Computed values

| Formula | Case | Theory | Remark | Highest phonon wavenumber at q = 0 (without LO–TO splitting) [1/cm] |
|---|---|---|---|---|
| rhombohedral NaN3 | started as R-3m | DFT (PBEsol) | without LO-TO splitting | 2213 |